BiAg2F8 [C2/m] was studied in rev-vdW-DF2, where its unit cell volume (Z = 2) equals 343.0 Å³.
ScSbO4 [C2/c] was studied in HSE06 hybrid DFT, where its unit cell volume (24 atoms) equals 268.6 Å³ and its volume per atom equals 11.19 Å³.
Within r2SCAN meta-GGA, BaCdPF [P4/nmm] is found to have a unit cell volume of 180.0 Å³ and a number of atoms in the cell of 8.
Within PBEsol+D3, CaMgLa2O5 [Immm] is found to have a unit cell volume of 258.7 Å³ and a number of atoms in the cell of 18.